Simulation summary

Compound, Symmetry, System, Method, Remark, Result, measured
ordered Hf₁.₅Zr₁.₅O₅Se, #14, -, HSE06 hybrid DFT, -, computed energy band gap 1.65 eV, -
LiTaO3, Pnma, at 12 GPa, HSE06 hybrid DFT, -, computed energy band gap 4.76 eV, LiTaO3 (R3c) at ambient pressure: band gap 4.7 eV
amorphous Al₀.₆₅P₀.₂₂K₀.₀₈Ca₀.₀₅O₁.₆₁₅, -, -, r2SCAN+rVV10, a learned potential made the glass, mass density 2.817 g cm⁻³; Young's modulus 90.639 GPa; avg. CN of cations 4.789; mean bond length 1.953 Å; per-atom formation energy -2.998 eV atom⁻¹, -
aluminium monoselenide (AlSe), #194, -, r2SCAN+rVV10, -, V/N 25.0 Å^3/atom, -
Sr2La3CuFe4O15, R-3m, -, r2SCAN+U, -, nearest-neighbour Fe–O distance 1.91 Å; nearest-neighbour Cu–O distance 1.96 Å; nearest-neighbour La–O distance 2.66 Å; nearest-neighbour Sr–O distance 2.74 Å, -
Sr₄SO₃, #215, -, r2SCAN meta-GGA, -, ρ 3.585 g cm⁻³; average nearest-neighbour interatomic distance 2.500 Å; lattice parameter a 5.842 Å; avg. NN distance at the Sr site (4 neighbors) 2.537 Å, -
BeCdSi₂P₄, #82, -, phonons at Γ and the response to a field (r2SCAN), -, zero-frequency dielectric constant ε(0) given to AMSET 11.2; effective polar optical phonon energy 54 meV, -
BaRh₂Sn₃, #63, -, r2SCAN meta-GGA, -, Ba 5d partial density of states at the Fermi level per eV per Ba atom 0.35; Rh 4d partial density of states at the Fermi level per eV per Rh atom 0.43; Sn 5s partial density of states at the Fermi level per eV per Sn atom 0.038; Sn 5p partial density of states at the Fermi level per eV per Sn atom 0.27, -
Fd-3m HfW₂ (100) contact to Cm AlGa₃N₄ (010) [wurtzite (11-20)], -, -, r2SCAN+rVV10 with HSE06 band edges, this method failed a lab check: a barrier's change between two metals on one substrate, n-type barrier height 1.46 eV; p-type barrier height 2.27 eV, -
TmZn₂, #74, -, r2SCAN meta-GGA, -, phonon cutoff frequency 215 1/cm; phonon band centre 125 1/cm; first-moment Debye temperature 240 K; largest phonon band gap 0 1/cm; energy of zero-point lattice vibrations 23.2 meV per atom; cv at 298 K 0.241 kJ/(kg K), -
ordered Rb₀.₅K₀.₅HBr₂, #97, -, r2SCAN+rVV10, -, ΔHf -1.15 eV atom⁻¹, -
Cu₆GaO₈, #225, -, r2SCAN meta-GGA, -, number of 3d electrons per copper atom in filled states 9.2; DOS-weighted average of E − EF over occupied Cu 3d states -3.30 eV; number of 4s electrons per gallium atom in filled states 0.6; DOS-weighted average of E − EF over occupied Ga 4s states -6.54 eV; number of 4p electrons per gallium atom in filled states 0.7; DOS-weighted average of E − EF over occupied Ga 4p states -4.98 eV, -